{"compound": "LiYSiO4", "space_group": "P21/c, monoclinic", "system": "electrons as charge carriers", "method": "HSE06+SOC", "thermoelectric power at 900 K and a carrier density of 1e+18 cm⁻³ [uV/K]": -566, "thermoelectric power at 900 K and a carrier density of 1e+19 cm⁻³ [uV/K]": -369, "thermoelectric power at 900 K and a carrier density of 1e+20 cm⁻³ [uV/K]": -182}
{"compound": "yttrium oxide (110) (bixbyite structure) with a palladium(001) overlayer", "method": "r2SCAN+rVV10", "remark": "this method failed a lab check: a work of adhesion's change between two substrates", "work of separation [J/m²]": 1.62, "adhesion work (no more than twice the surface energy of the metal) [J/m²]": 1.62, "Young contact angle θ_Y [deg]": 103}
{"compound": "LaLuO3", "space_group": "Pnma", "system": "-1% uniaxial strain along [100]", "method": "PET-OMat-S (machine-learned potential)", "V/N [Å³ per atom]": 14.6}
{"compound": "ilmenite-type zinc metastannate", "system": "Na(Zn) center, 1 out of 8", "method": "r2SCAN+D3(BJ)-ATM", "net spin magnetisation per cell [μB]": 0.994, "largest local spin magnetic moment μ_spin [μB]": 0.051}